Computed values

Formula & Symmetry & Method & Result \\
\hline
Pd14ZnBi & P4/mmm & r2SCAN & reflectance (450 nm) 59 %; reflectance (550 nm) 64 %; reflectance (633 nm) 69 %; reflectance (650 nm) 69 % \\
NaBN2H6 & P21/c & r²SCAN + SOC & valence spin splitting 0.00 meV; valence spin splitting coefficient α 0.00 eV Å; conduction spin splitting 0.00 meV; conduction spin splitting coefficient α 0.00 eV Å \\